First-principles data

| formula | symmetry | theory | remark | result |
|---|---|---|---|---|
| Rh10ScZr | C2/m | MACE-MPA-0 (machine-learned potential) | - | unit-cell volume (Z = 2) 359.1 Å³ |
| Cu2Au9Mn | P4/mmm | PBEsol | - | unit-cell volume (12 atoms) 194.2 Å³ |
| Hg2CuBS4 | I-4 | r2SCAN | - | unit-cell volume 307.5 Å³; number of formula units Z 2; volume per atom 19.22 Å³ |
| Zn6SSe5 | C2/m | PBE | - | unit-cell volume (Z = 2) 454.7 Å³ |
| ZnTiTe4 | P2/m | PBEsol | - | unit-cell volume 162.8 Å³; number of atoms in the cell 6 |
| Y2IrPd3 | R-3m | r2SCAN+SOC | - | unit-cell volume (hexagonal axes, 18 atoms) 330.8 Å³ |
| Au6CaSr8O12 | P-421c | r2SCAN | - | unit-cell volume 1012 Å³; number of atoms in the cell 54; volume per atom 18.74 Å³ |
| PbFe7 | I4/mmm | PBEsol | - | unit-cell volume 199.2 Å³; number of formula units Z 2 |
| ZrGaSi | P-6m2 | HISS | - | unit-cell volume (Z = 1) 50.71 Å³ |
| modified-fluorite ruthenium dioxide | - | GFN1-xTB (tight binding) | - | unit-cell volume (12 atoms) 116.6 Å³; volume per atom 9.716 Å³ |
| MoNbKO6 | Pmn21 | r2SCAN | - | unit-cell volume (18 atoms) 257.2 Å³; volume per atom 14.29 Å³ |
| Al4Ga3InN8 | R3m | r2SCAN | - | unit-cell volume (hexagonal axes) 546.4 Å³; number of atoms in the cell 48 |
| Cd2Mg2O3S | P4/mmm | MACE-MPA-0 (machine-learned potential) | - | unit-cell volume 112.0 Å³; number of atoms in the cell 8; volume per atom 14.00 Å³ |
| AlY6Ge2S14 | P3 | r2SCAN | - | unit-cell volume 981.2 Å³; number of atoms in the cell 46 |
| MnFe2Si | Fm-3m | HSE06 | doubtful | unit-cell volume (16 atoms) 198.4 Å³ |
| Mo2TaW6Nb3 | Immm | r2SCAN+SOC | - | unit-cell volume 394.4 Å³; number of formula units Z 2 |